With r2SCAN+D3, we obtain for Sb6O13 (#5) a volume of the conventional unit cell of 552.5 Å³, a number of atoms in the cell of 38 and a volume per atom of 14.54 Å³.
With r²SCAN, we obtain for RbKCu4Si2 (R-3m) a unit cell volume (hexagonal axes) of 533.8 Å³ and a number of atoms in the cell of 24.
With HSE06, we obtain for ZrCu2Cd (#225) a unit-cell volume of 260.2 Å³, a number of formula units Z of 4 and a volume per atom of 16.26 Å³.
Calculations on Li3Hg2In3Se3S5 (#1) with PBEsol yield a conventional cell volume of 389.0 Å³ and a number of atoms in the cell of 16.
With revPBE, we obtain for HfSe2 (P42/nmc) a unit cell volume of 146.0 Å³ and a number of atoms in the cell of 6.
Calculations on K2HgBrCl3 (#8) with PBEsol yield a cell volume (Z = 2) of 413.7 Å³.
Calculations on LiO2I (#138) with PBEsol+D3 yield a unit cell volume (16 atoms) of 214.4 Å³ and a volume per atom of 13.40 Å³.
With r2SCAN+rVV10, we obtain for Ba13B66 (P4/mmm) a volume of the unit cell of 951.2 Å³ and a number of formula units Z of 1.
With PBEsol, we obtain for CdZnSSe (#25) a conventional cell volume of 93.63 Å³ and a number of atoms in the cell of 4.
With PBEsol, we obtain for Mg3Cd4SeTe6 (#8) a cell volume V (Z = 2) of 920.3 Å³ and a volume per atom of 32.87 Å³.
With rVV10, we obtain for ReVS3Te (#156) a unit cell volume (6 atoms) of 122.0 Å³.
Calculations on Ba2HfSi2O8 (#100) with SevenNet-0 (machine-learned potential) yield a cell volume of 410.3 Å³ and a number of atoms in the cell of 26.
Calculations on BYF (BaY2F8) (#123) with r²SCAN yield a unit cell volume (Z = 1) of 183.3 Å³.
Calculations on RbKPtP2 (#63) with r2SCAN+rVV10 yield a unit cell volume (20 atoms) of 546.8 Å³.
Calculations on Cu2Ag3 (#12) with r²SCAN yield a unit-cell volume (Z = 2) of 150.4 Å³.
Calculations on CaPd3Ge (#99) with HSE06 yield a unit cell volume (5 atoms) of 93.70 Å³.